Formula, Symmetry, Case, Method, Remark, Result, expt.
Pd3RhTe2, #72, -, r2SCAN, -, interband contribution to ε_2 at 0.5 eV 63; interband contribution to ε_2 at 0.75 eV 38; interband contribution to ε_2 at 1 eV 38; interband contribution to ε_2 at 1.25 eV 30; interband contribution to ε_2 at 1.5 eV 24; interband contribution to ε_2 at 2 eV 16, -
Rb2Mg(CO3)2, #166, -, r2SCAN, -, bandgap pressure coefficient α_P 11.7 meV/GPa; calculated band gap volume deformation potential -0.54 eV; calculated slope of the minimum direct gap vs. ln(V/V_0) -0.54 eV; B 45.9 GPa, -
Sc3AsS2Se4, Cm, "+2.25% uniaxial strain along [010], other dimensions held", HSE03, -, calculated direct band gap 1.525 eV, -
SnGeO3, #148, -, r2SCAN, -, electron density-of-states effective mass 1.0 m_0; effective density of states in the conduction band at 300 K 2.6e+19 cm⁻³; CB1–CB2 separation 0.68 eV; effective mass (holes) 1.3 m_0; m_dh* 1.3 m_0; valence band effective density of states N_v at 300 K 3.8e+19 cm⁻³, -
PuF3, P63/mmc, -, r2SCAN, -, volume 13.1 Å³/atom, -
rocksalt EuSe, #225, -, r2SCAN+rVV10, -, lattice parameter a 6.078 Å, a = 6.2 Å
AuSn(0001)/Pt3Si(11-1), -, -, r2SCAN+rVV10, -, ideal work of separation 2.41 J/m²; shortest interatomic distance across the interface 2.53 Å; junction contact potential -0.821 eV, -
LiAgPuCl6, #163, -, r2SCAN+rVV10, -, valence band effective density of states N_v at 300 K 4.7e+20 cm⁻³; valence-band separation E_v1 − E_v2 within the VBM spin channel 0.00 eV; energy offset to the valence-band maximum of the other spin channel 0.05 eV, -
La3CuO6, #10, -, GW (G0W0 from r2SCAN), -, calculated bandgap energy 2.44 eV, -
BSb, #136, -, r2SCAN, -, volume 19.1 Å³/atom, -
FePt5Cu4, #123, -, r2SCAN, -, Fe 3d PDOS at E_F (states/eV/Fe atom) 0.82; Pt 5d PDOS at E_F (states/eV/Pt atom) 0.52; Cu 3d PDOS at E_F (states/eV/Cu atom) 0.31, -
TcOF3, #19, -, r2SCAN, -, m_e* 0.90 m_0, -
Ga2Al2AsSb3, P3m1, +1% biaxial strain in the (11-20) plane, PET-MAD-S 1.6 (machine-learned potential), -, lowest Γ-point phonon frequency excluding acoustic modes (imaginary reported as negative) 42.57 cm^-1, -
ThTc2Si2, #139, -, r2SCAN, -, G-modulus 31.1 GPa; modulus of elasticity 87.6 GPa; negative ratio of transverse to axial strain 0.41; mass density 9.04 g/cm³; B 157 GPa; universal anisotropy 4.4, -
ordered Zr0.5Ti0.5S2, #10, (100) plane strained biaxially by -1.5%, HSE06+D3, -, longest Ti bond length in the first coordination shell 2.425 Å; ε_⊥ (normal to the (100) plane) 0.519 %, -
amorphous As10Se90 (at.%), -, -, r2SCAN+rVV10, a learned potential made the glass; this method failed its lab check; its conductivities tend to be low, Allen–Feldman κ at 600 K 0.138 W/(m·K), -
K2LiVO4, C2/m, -, GW (G0W0 from r2SCAN), -, calculated bandgap energy 7.01 eV, -
AlCr5S8, #216, -, r2SCAN, -, K_0 95 GPa, -
Bi2InNbO7, #74, -, HSE06, -, ε_inf 5.85; index of refraction (n) 2.42; birefringence δ 0.072; normal-incidence reflectivity from ε_∞ 0.172; electronic contribution to the polarizability 22.3 Å³ per formula unit, -
K2Na2Li2Co2O5, #136, -, r2SCAN+U, -, maximum local moment m_max 2.32 μB; μ_0M_s 0.00 T; ferromagnetic stabilization energy relative to the lowest competing magnetic order -44.5 meV per magnetic atom, -
Ti2NbP, #63, -, r2SCAN, -, volume 15.6 Å³/atom, -
K3V5O14, #157, -, r2SCAN, -, electron Fröhlich parameter α_e 4.62; conduction-band polaron binding energy 303 meV; averaged LO-phonon energy E_LO 66 meV, -
SrCaAu2Zn, #44, -, r2SCAN, without LO-TO splitting, highest Γ-point phonon frequency 163 cm^-1, -
BiCrBPTe6, #1, -, r2SCAN+rVV10, -, heat of formation -0.19 eV/atom, -